PET-MAD-S 1.6 (machine-learned potential) predicts that ordered Si0.75Ge0.25 [#42] has a cell volume (16 atoms) of 350.8 Å³ and a volume per atom of 21.92 Å³.
r2SCAN+U predicts that Cd2Ni3O8 [#12] has a cell volume (26 atoms) of 279.5 Å³.
r²SCAN gives CoAl2Si2 [C2/m] a cell volume (20 atoms) of 278.8 Å³.
MEAM (force field) predicts that Fe3Co2 [#139] has a cell volume of 115.0 Å³ and a number of atoms in the cell of 10.
rigid-ion Morse (force field) gives Ba2ZrTiO6 [#38] a cell volume (20 atoms) of 275.3 Å³.
SevenNet-0 (machine-learned potential) predicts that LaTiAl2O6 [#123] has a cell volume (10 atoms) of 102.4 Å³.
r²SCAN predicts that NiAs-type aluminum monophosphide has a cell volume of 63.94 Å³ and a number of atoms in the cell of 4.
HSE06 gives Ag2Al2STe3 [#5] a cell volume of 450.6 Å³ and a number of formula units Z of 2.
rMS-RPBEl gives Li3Dy [#225] (remark: doubtful: the run may have ended in a false, metastable or unconverged electronic or spin state) a cell volume (Z = 4) of 424.3 Å³.
PBEsol predicts that HfTi2Pt9 [#164] has a cell volume (Z = 1) of 182.1 Å³.
RPBE predicts that diamond-cubic germanium [#227] has a cell volume (8 atoms) of 196.1 Å³.
MACE-MPA-0 (machine-learned potential) gives ScGa2BN4 [Pm] a cell volume (Z = 1) of 86.72 Å³.
r2SCAN+D3(BJ)-ATM gives CdO [P42/mnm] a cell volume of 134.4 Å³ and a number of atoms in the cell of 8.
PET-OMat-S+D3(BJ) (machine-learned potential) predicts that In4Al2PAs5 [#156] has a cell volume (12 atoms) of 312.4 Å³ and a volume per atom of 26.03 Å³.
r2SCAN+D4 gives TiAsTe4 [Cmc21] a cell volume (Z = 4) of 684.0 Å³.
PBEsol gives HfZrTi2O8 [#21] a cell volume (24 atoms) of 304.1 Å³.
PBEsol gives SrCaTi2N4 [#99] a cell volume of 109.9 Å³ and a number of formula units Z of 1.
PET-OMAD-S (machine-learned potential) predicts that Pd2GeSi [#31] has a cell volume of 121.2 Å³ and a number of formula units Z of 2.
r²SCAN predicts that NaRuAs [P4/nmm] has a cell volume of 114.2 Å³, a number of atoms in the cell of 6 and a volume per atom of 19.04 Å³.
r²SCAN predicts that Al6P4SbAs [C222] has a cell volume of 533.7 Å³, a number of atoms in the cell of 24 and a volume per atom of 22.24 Å³.
PBEsol gives UAu2Sn [#166] a cell volume (hexagonal axes, 12 atoms) of 251.1 Å³ and a volume per atom of 20.92 Å³.
HSE06 gives Be5Ge2N6 [#21] a cell volume of 210.3 Å³ and a number of atoms in the cell of 26.
PBE predicts that Sr2HfTiO6 [#225] has a cell volume of 530.3 Å³ and a number of atoms in the cell of 40.
PBEsol predicts that Pd5PbSb [P4/mmm] has a cell volume (7 atoms) of 121.9 Å³.
MACE-MPA-0 (machine-learned potential) gives Li2MgSnTe4 [#82] a cell volume of 536.6 Å³ and a number of atoms in the cell of 16.
r²SCAN predicts that CdPaPuO6 [#102] has a cell volume of 267.5 Å³ and a number of formula units Z of 2.
PBE gives ErGa2 [#191] a cell volume of 61.80 Å³ and a number of formula units Z of 1.
r²SCAN gives rocksaline MgMoN2 a cell volume (Z = 2) of 77.20 Å³.
MACE-MPA-0 (machine-learned potential) gives SrSnO3 [P4/mbm] a cell volume of 137.2 Å³ and a number of atoms in the cell of 10.
PBEsol predicts that HfMn2Al4 [#139] has a cell volume of 205.7 Å³ and a number of atoms in the cell of 14.
r²SCAN gives Ca4Ag3Ge [R-3m] a cell volume (hexagonal axes) of 590.9 Å³, a number of formula units Z of 3 and a volume per atom of 24.62 Å³.
r²SCAN gives PmScSiO5 [#129] a cell volume (Z = 2) of 175.5 Å³.